Within MACE-MPA-0 (machine-learned potential), BaGeN2 (I-42d) is found to have a volume of the unit cell of 256.3 Å³, a number of formula units Z of 4 and a volume per atom of 16.02 Å³.

Within GGA-PBE, Ag2PrO4 (I4_1/a) is found to have a volume of the conventional unit cell of 390.0 Å³, a number of atoms in the cell of 28 and a volume per atom of 13.93 Å³.

Within r²SCAN, BaAl2ThO6 (P-1) is found to have a volume of the unit cell of 311.0 Å³ and a number of atoms in the cell of 20.

Within rVV10, VPt2S4Te2 (C2/m) is found to have a cell volume of 404.0 Å³ and a number of formula units Z of 2.

Pt2NiCu9 (P4/mmm) was studied in PET-OMAD-S (machine-learned potential), where its cell volume (Z = 1) equals 142.8 Å³.

Within PET-MAD-S 1.6 (machine-learned potential), Rb6ClBr5 (C2/m) is found to have a unit cell volume (Z = 2) of 831.8 Å³.

Within r²SCAN, Y4Ta2Ga3C3 (C2/c) is found to have a conventional cell volume (48 atoms) of 865.4 Å³.

Sr3Mg2Cu2P4 (P-3m1) was studied in r²SCAN, where its unit cell volume equals 239.4 Å³ and its number of formula units Z equals 1.

CsPbScO4 (P2_1/m) was studied in r²SCAN+rVV10, where its unit-cell volume equals 258.7 Å³ and its number of atoms in the cell equals 14.

Within r²SCAN, Ni3SiAs5 (P2/m) is found to have a unit cell volume (18 atoms) of 286.4 Å³.

Within r²SCAN, lead hexaselenohypodiphosphate (P2_1/c) is found to have a cell volume of 536.2 Å³, a number of formula units Z of 2 and a volume per atom of 26.81 Å³.

CdPbS2 (P-4m2) was studied in MS2, where its unit cell volume equals 120.0 Å³, its number of atoms in the cell equals 4 and its volume per atom equals 30.00 Å³.

Mg2Pd5Cu (Pbam) was studied in r²SCAN, where its unit cell volume (16 atoms) equals 236.2 Å³.

SrNiCuAu (Pm) was studied in PET-OMat-S (machine-learned potential), where its unit cell volume equals 170.3 Å³ and its number of atoms in the cell equals 8.

Within HSE, CsNa2BiSe4 (I-42m) is found to have a unit cell volume (Z = 2) of 564.6 Å³.

Within r²SCAN, Cd3Zn2Se2Te3 (R3m) is found to have a cell volume (hexagonal axes) of 898.1 Å³, a number of formula units Z of 3 and a volume per atom of 29.94 Å³.

Sr5CaAs4P2 (Amm2) was studied in PET-OMAD-S (machine-learned potential), where its cell volume V (Z = 2) equals 679.2 Å³.

HfSi2O6 (C2) was studied in GGA-PBEsol, where its conventional cell volume equals 279.6 Å³ and its number of formula units Z equals 2.

Within r²SCAN+rVV10, Hf4AlPb2N2 (P63/mmc) is found to have a unit-cell volume (Z = 2) of 332.8 Å³.

Ti2VRu (P4/mmm) was studied in r²SCAN, where its conventional cell volume equals 60.72 Å³ and its number of atoms in the cell equals 4.

Sc4ZnS2 (Cmcm) was studied in r²SCAN, where its conventional cell volume (28 atoms) equals 548.0 Å³.

Within PET-OMat-S+D3(BJ) (machine-learned potential), WZ indium arsenide is found to have a conventional cell volume of 114.4 Å³, a number of formula units Z of 2 and a volume per atom of 28.61 Å³.

Ti4C2ON (R-3m) was studied in r²SCAN, where its volume of the conventional unit cell (hexagonal axes) equals 237.6 Å³ and its number of atoms in the cell equals 24.

ScNbInC (P6_3mc) was studied in GGA-PBE, where its unit cell volume (8 atoms) equals 135.8 Å³.